DFT results

Q: What does r2SCAN give for monoclinic ScGa2Al3N6 (space group C2/m)?
A: The unit cell volume is 220.5 Å³, the number of atoms in the cell is 24 and the volume per atom is 9.189 Å³.

Q: What does vdW-DF-cx give for AlAu3 (space group Pm-3m)?
A: The unit cell volume (Z = 1) is 66.50 Å³.